crystal	space group	case	functional	BE relative to the VBM [eV]
cubic mercury cadmium telluride HgCd<sub>3</sub>Te<sub>4</sub>	No. 215	Te 3d5/2 core electrons	HSE06	568.91